At the r2SCAN level, CsTa₂₆Nb₄S₄ (Fmmm) shows a volume of the unit cell (Z = 4) of 2722 Å³.
According to r2SCAN, FeCo₃AlSi (Immm) has a unit cell volume of 264.5 Å³ and a number of atoms in the cell of 24.